First-principles data

compound, space group, functional, result
Cs₂CeU₂Se₆ (cesium cerium uranium selenide), C2/m, r2SCAN+rVV10, effective electron mass in the b direction 0.81 m_e; electron effective mass along [100] 1.8 m_e; conduction-band effective mass normal to the (001) plane 35 m_e
K₂PbO₃ (potassium lead oxide), Pnma, r²SCAN, electron effective mass along [100] 0.39 m_e; electron effective mass along c 0.63 m_e; effective electron mass in the b direction 0.64 m_e
C18H18Br2N2, P21/c, r2SCAN+rVV10, me* (19° from a*) 1.1 m_e; effective electron mass in the b direction 6.2 m_e; effective electron mass at 19° to the c direction 6.6 m_e
HgUO₄ (mercury uranium oxide), Cmmm, r2SCAN+rVV10, electron effective mass along [100] 5.0 m_e; electron effective mass along c 6.8 m_e; effective electron mass in the b direction 22 m_e
Mn3V(PO4)4, Pm, r2SCAN+U, effective electron mass in the b direction 1.3 m_e; electron effective mass me* at 9° from the (001) normal 2.8 m_e; electron effective mass in a direction tilted 9 degrees from the a axis 16 m_e
TlUTe₂Br, P2₁/m, r2SCAN+rVV10, conduction-band effective mass at 15° from [101] 6.3 m_e; effective electron mass in the b direction 7.2 m_e; conduction-band effective mass at 15° from [101̄] 24 m_e
SrSnO₃ (strontium tin oxide), P4/mbm, r²SCAN, mn* parallel to the (001) plane 0.30 m_e; electron effective mass along c 0.28 m_e
NaIBr₄, C2/c, r2SCAN+rVV10, electron effective mass in a direction tilted 10 degrees from the a axis 1.3 m_e; effective electron mass in the b direction 1.6 m_e; electron effective mass me* at 10° from the (001) normal 25 m_e
ZnMnO₂ (zinc manganese oxide), Pna2₁, r2SCAN+U, effective electron mass in the b direction 0.29 m_e; electron effective mass along c 0.29 m_e; electron effective mass along [100] 0.30 m_e
Sr₈MgMn₆O₂₀ (strontium magnesium manganese oxide), P1, r2SCAN+U, electron effective mass along [100] 2.2 m_e
GdAsTe, Pnma, r2SCAN+rVV10, effective electron mass in the b direction 0.21 m_e; electron effective mass along c 0.25 m_e; electron effective mass along [100] 0.30 m_e
C12H16N6O6, P21/c, r2SCAN+rVV10, me* (2° from a*) 1.1 m_e; effective electron mass at 2° to the c direction 9.5 m_e; effective electron mass in the b direction 19 m_e
Bi2Sn2Te2S3, P-3m1, r2SCAN+rVV10, mn* parallel to the (001) plane 0.14 m_e; electron effective mass along c 0.16 m_e
C₉H₉FN₂O, P1̄, r2SCAN+rVV10, effective electron mass at 4° to the c direction 2.4 m_e; electron effective mass at 12° from the normal to the ac plane 5.9 m_e; me* (2° from a*) 23 m_e
Ba₃Y₂H₂O₅, Imm2, r²SCAN, electron effective mass along [100] 1.6 m_e; electron effective mass along c 2.0 m_e
3R-TaSe₂, R3m, r2SCAN+rVV10, mn* parallel to the (001) plane 1.4 m_e; electron effective mass along c 12 m_e
Al₂O₃ (aluminum oxide), P2₁/m, r²SCAN, effective electron mass in the b direction 0.44 m_e; electron effective mass in a direction tilted 5 degrees from the a axis 0.48 m_e; electron effective mass me* at 5° from the (001) normal 0.64 m_e
Ca2CdAsP, Cmc21, r2SCAN+rVV10, electron effective mass along [100] 0.21 m_e; electron effective mass along c 0.57 m_e; effective electron mass in the b direction 0.62 m_e
NiFeO(PO₄), Pnma, r2SCAN+U, effective electron mass in the b direction 5.8 m_e
KCrVBr6, P-31c, r2SCAN+U+rVV10, mn* parallel to the (001) plane 15 m_e; electron effective mass along c 14 m_e
NiSc₇I₁₂ (nickel scandium iodide), R3̄, r2SCAN+rVV10, mn* parallel to the (001) plane 1.8 m_e; electron effective mass along c 1.4 m_e
SrAlO(BO₃), Pccn, r²SCAN, effective electron mass in the b direction 0.49 m_e; electron effective mass along [100] 0.52 m_e; electron effective mass along c 0.54 m_e
Ca₅CrN₅ (calcium chromium nitride), Pbcm, r²SCAN, electron effective mass along [100] 3.0 m_e; electron effective mass along c 4.8 m_e
Cs₃(B₁₂H₁₂)Br, R3̄m, r²SCAN, mn* parallel to the (001) plane 0.40 m_e; electron effective mass along c 0.48 m_e
FeTi(PO₄)₂, P2₁/m, r2SCAN+U, electron effective mass along [100] 5.9 m_e; effective electron mass in the b direction 10 m_e
CaBiO₂Cl, P2₁/m, r²SCAN, effective electron mass in the b direction 0.56 m_e; electron effective mass in a direction tilted 14 degrees from the a axis 0.85 m_e; electron effective mass me* at 14° from the (001) normal 4.2 m_e
K₄(H₆TeO₆)(P₄O₁₂)·2H₂O, C2/c, r²SCAN, effective electron mass in the b direction 1.3 m_e; electron effective mass in a direction tilted 7 degrees from the a axis 1.3 m_e; electron effective mass me* at 7° from the (001) normal 1.8 m_e
KBr2Cl, Cm, r2SCAN+rVV10, conduction-band effective mass at 14° from [101] 0.40 m_e; effective electron mass in the b direction 3.5 m_e; conduction-band effective mass at 16° from [101̄] 12 m_e
AgH4Te, C2/m, r2SCAN+rVV10, electron effective mass in a direction tilted 10 degrees from the a axis 0.53 m_e; effective electron mass in the b direction 1.7 m_e; electron effective mass me* at 10° from the (001) normal 4.3 m_e
Li₄PmDy₃Se₈ (lithium promethium dysprosium selenide), R3̄m, r²SCAN, mn* parallel to the (001) plane 0.45 m_e; electron effective mass along c 0.59 m_e
NaAlPo₂, I4/mcm, r2SCAN+rVV10, mn* parallel to the (001) plane 0.29 m_e; electron effective mass along c 0.25 m_e
Rb2Sm2PaTe6, C2/m, r2SCAN+rVV10, electron effective mass in a direction tilted 2 degrees from the a axis 1.6 m_e; effective electron mass in the b direction 1.8 m_e; electron effective mass me* at 2° from the (001) normal 3.5 m_e